DFT results

Formula	Symmetry	Method	Result
orthorhombic Cu2Ge4La3Rh2	Immm, orthorhombic	DFT-r2SCAN	states at the Fermi level per eV per atom of its element (La 5d) 0.96; states at the Fermi level per eV per atom of its element (La 4f) 0.078; states at the Fermi level per eV per atom of its element (Rh 4d) 0.45; states at the Fermi level per eV per atom of its element (Cu 3d) 0.11; states at the Fermi level per eV per atom of its element (Ge 4s) 0.028; states at the Fermi level per eV per atom of its element (Ge 4p) 0.29
monoclinic Sc2Se6Tl3V	C2/m, monoclinic	r2SCAN+rVV10	states at the Fermi level per eV per atom of its element (Tl 6s) 0.012; states at the Fermi level per eV per atom of its element (Tl 6p) 0.012; states at the Fermi level per eV per atom of its element (Sc 3d) 0.028; states at the Fermi level per eV per atom of its element (V 3d) 0.84; states at the Fermi level per eV per atom of its element (Se 4p) 0.039
Zr4Ni2S	C2/m	DFT-r2SCAN	states at the Fermi level per eV per atom of its element (Zr 4d) 0.71; states at the Fermi level per eV per atom of its element (Ni 3d) 0.34; states at the Fermi level per eV per atom of its element (S 3p) 0.058
Ta3Nb4Rh	P4/mmm	DFT-r2SCAN	states at the Fermi level per eV per atom of its element (Ta 5d) 0.85; states at the Fermi level per eV per atom of its element (Nb 4d) 0.90; states at the Fermi level per eV per atom of its element (Rh 4d) 0.48
cubic Au3O12Sc4Sr	Im-3, cubic	DFT-r2SCAN	states at the Fermi level per eV per atom of its element (Sr 4d) 0.14; states at the Fermi level per eV per atom of its element (Au 5d) 0.73; states at the Fermi level per eV per atom of its element (Sc 3d) 0.023; states at the Fermi level per eV per atom of its element (O 2p) 0.42
ScRuSb2	P4/nmm	DFT-r2SCAN	states at the Fermi level per eV per atom of its element (Sc 3d) 0.46; states at the Fermi level per eV per atom of its element (Ru 4d) 0.38; states at the Fermi level per eV per atom of its element (Sb 5s) 0.025; states at the Fermi level per eV per atom of its element (Sb 5p) 0.24
rhombohedral AgGa6Zn8	R-3, rhombohedral	DFT-r2SCAN	states at the Fermi level per eV per atom of its element (Ag 4d) 0.038; states at the Fermi level per eV per atom of its element (Zn 3d) 0.008; states at the Fermi level per eV per atom of its element (Ga 4s) 0.086; states at the Fermi level per eV per atom of its element (Ga 4p) 0.30
tetragonal Cu3GaPt12	P4/mmm, tetragonal	DFT-r2SCAN	states at the Fermi level per eV per atom of its element (Pt 5d) 0.81; states at the Fermi level per eV per atom of its element (Cu 3d) 0.30; states at the Fermi level per eV per atom of its element (Ga 4s) 0.23; states at the Fermi level per eV per atom of its element (Ga 4p) 0.11
tetragonal CeMn2Si2	I4/mmm, tetragonal	DFT-r2SCAN	states at the Fermi level per eV per atom of its element (Ce 5d) 0.45; states at the Fermi level per eV per atom of its element (Ce 4f) 1.24; states at the Fermi level per eV per atom of its element (Mn 3d) 0.79; states at the Fermi level per eV per atom of its element (Si 3p) 0.22
triclinic Ga2In5Mg2	P-1, triclinic	DFT-r2SCAN	states at the Fermi level per eV per atom of its element (In 5s) 0.12; states at the Fermi level per eV per atom of its element (In 5p) 0.34; states at the Fermi level per eV per atom of its element (Ga 4s) 0.081; states at the Fermi level per eV per atom of its element (Ga 4p) 0.40
orthorhombic Co13Ni3	Amm2, orthorhombic	DFT-r2SCAN	states at the Fermi level per eV per atom of its element (Co 3d) 0.67; states at the Fermi level per eV per atom of its element (Ni 3d) 0.47
monoclinic BiGe2La6Te3	C2/m, monoclinic	r2SCAN+rVV10	states at the Fermi level per eV per atom of its element (Te 5s) 0.001; states at the Fermi level per eV per atom of its element (Te 5p) 0.041
orthorhombic Au3Sr2	Immm, orthorhombic	DFT-r2SCAN	states at the Fermi level per eV per atom of its element (Sr 4d) 0.51; states at the Fermi level per eV per atom of its element (Au 5d) 0.048
tetragonal LiNd2Si2	P4/mbm, tetragonal	DFT-r2SCAN	states at the Fermi level per eV per atom of its element (Nd 5d) 0.78; states at the Fermi level per eV per atom of its element (Si 3p) 0.23
monoclinic CoScZn11	C2/m, monoclinic	DFT-r2SCAN	states at the Fermi level per eV per atom of its element (Sc 3d) 1.01; states at the Fermi level per eV per atom of its element (Co 3d) 1.32; states at the Fermi level per eV per atom of its element (Zn 3d) 0.009
tetragonal Nb3Ru4Zn	I4/mmm, tetragonal	DFT-r2SCAN	states at the Fermi level per eV per atom of its element (Nb 4d) 0.64; states at the Fermi level per eV per atom of its element (Ru 4d) 0.32; states at the Fermi level per eV per atom of its element (Zn 3d) 0.005